[a dielectric-dependent hybrid + SOC] BiAl₀.₇₅Lu₀.₂₅O₃/silver niobate (substrate: BiAl₀.₇₅Lu₀.₂₅O₃(001)) (remark: this method failed a lab check: barrier for electrons): conduction band offset Ec(second layer) − Ec(first layer) = -0.939 eV
[HSE06 + SOC] ZnSTe (31.25% Te)/germanium (substrate: Ge(110)) (remark: this method failed a lab check: barrier for electrons): conduction band offset Ec(second layer) − Ec(first layer) = -0.069 eV
[HSE06 + SOC] MgSSe (12.5% Se)/zinc selenide (substrate: ZnSe(001)): conduction band offset Ec(second layer) − Ec(first layer) = -0.525 eV, valence band offset Ev(first layer) − Ev(second layer) = -1.386 eV, computed band gap Eg of the first layer = 4.234 eV, computed band gap Eg of the second layer = 2.323 eV
[HSE06 + SOC] In0.5625Al0.4375As0.375P0.625/In0.375Al0.625As0.25P0.75 on GaAs(001): conduction band offset Ec(second layer) − Ec(first layer) = -0.101 eV, valence band offset Ev(first layer) − Ev(second layer) = 0.235 eV, computed band gap Eg of the first layer = 1.946 eV, computed band gap Eg of the second layer = 2.080 eV
[HSE06 + SOC] CdSeTe (75% Te)/indium antimonide (substrate: InSb(110)) (remark: this method failed a lab check: barrier for electrons): conduction band offset Ec(second layer) − Ec(first layer) = -0.179 eV
[HSE06 + SOC] In₀.₅Al₀.₃₁₂₅Ga₀.₁₈₇₅P/InAlP (50% In) (substrate: GaAs(001)): conduction band offset Ec(second layer) − Ec(first layer) = -0.106 eV, valence band offset Ev(first layer) − Ev(second layer) = 0.102 eV, computed band gap Eg of the first layer = 2.17 eV, computed band gap Eg of the second layer = 2.16 eV
[HSE06 + SOC] germanium/AlGaAs (75% Al) (substrate: GaAs(110)) (remark: this method failed a lab check: barrier for electrons): conduction band offset Ec(second layer) − Ec(first layer) = 0.151 eV
[a dielectric-dependent hybrid + SOC] KTa₀.₅Sb₀.₅O₃/Sr₀.₅Pb₀.₅TiO₃ (substrate: Sr₀.₅Pb₀.₅TiO₃(001)) (remark: this method failed a lab check: barrier for electrons): conduction band offset Ec(second layer) − Ec(first layer) = -1.13 eV
[HSE06 + SOC] zinc telluride/GaPSb (75% Sb) (substrate: InAs(110)) (remark: this method failed a lab check: barrier for electrons): conduction band offset Ec(second layer) − Ec(first layer) = -0.943 eV
[HSE06 + SOC] InAlP (31.25% In)/AlGaAs (87.5% Al) (substrate: GaAs₀.₈₇₅P₀.₁₂₅(110)): conduction band offset Ec(second layer) − Ec(first layer) = 0.108 eV, valence band offset Ev(first layer) − Ev(second layer) = -0.395 eV, computed band gap Eg of the first layer = 2.191 eV, computed band gap Eg of the second layer = 1.905 eV
[HSE06 + SOC] SiGe (68.75% Ge)/SiSn (12.5% Sn) (substrate: Ge(001)): conduction band offset Ec(second layer) − Ec(first layer) = -0.331 eV, computed band gap Eg of the first layer = 0.753 eV
[HSE06 + SOC] indium arsenide/AlGaSb (6.25% Al) (substrate: InAs(001)): conduction band offset Ec(second layer) − Ec(first layer) = 0.928 eV, valence band offset Ev(first layer) − Ev(second layer) = -0.576 eV, computed band gap Eg of the first layer = 0.300 eV, computed band gap Eg of the second layer = 0.652 eV
[HSE06 + SOC] HgCdSe (25% Hg)/MgS₀.₀₆₂₅Se₀.₅₆₂₅Te₀.₃₇₅ (substrate: GaSb(001)): conduction band offset Ec(second layer) − Ec(first layer) = 1.686 eV, valence band offset Ev(first layer) − Ev(second layer) = 0.230 eV, computed band gap Eg of the first layer = 0.918 eV, computed band gap Eg of the second layer = 2.834 eV
[HSE06 + SOC] InAlSb (18.75% In)/indium arsenide (substrate: InAs₀.₇₅Sb₀.₂₅(001)): conduction band offset Ec(second layer) − Ec(first layer) = -1.509 eV, valence band offset Ev(first layer) − Ev(second layer) = 0.187 eV, computed band gap Eg of the first layer = 1.446 eV, computed band gap Eg of the second layer = 0.124 eV
[HSE06 + SOC] Hg0.625Cd0.375S/Hg0.4375Mg0.5625S on InP(001): conduction band offset Ec(second layer) − Ec(first layer) = 0.794 eV, valence band offset Ev(first layer) − Ev(second layer) = 0.419 eV, computed band gap Eg of the first layer = 0.926 eV, computed band gap Eg of the second layer = 2.139 eV
[HSE06 + SOC] AlAsSb (93.75% Sb)/InGaSb (12.5% In) (substrate: GaSb(001)): conduction band offset Ec(second layer) − Ec(first layer) = -0.522 eV, valence band offset Ev(first layer) − Ev(second layer) = -0.527 eV, computed band gap Eg of the first layer = 1.502 eV, computed band gap Eg of the second layer = 0.453 eV